Simulation summary

Crystal, Symmetry, Case, Method, Remark, Result
BaBePH, "P3m1, #156", "(11-20)-oriented surface, film 9.9 angstroms in thickness", HISS, -, surface EA 1.9 eV
YNiAu4, "F-43m, #216", -, SevenNet-l3i5 (machine-learned potential), -, enthalpy of formation -0.2 eV/atom
Mn2Pd3Ni3, "Pmmm, #47", -, SevenNet-l3i5 (machine-learned potential), without LO-TO splitting, top zone-centre optical mode 247 cm-1
SrPd3CuB, P6/mmm, -, r2SCAN meta-GGA, -, G 53.5 GPa; E 140 GPa; Poisson's ratio (μ) 0.31; ρ_calc 8.30 g/cm3; bulk modulus 120 GPa; universal elastic anisotropy (AU) 0.26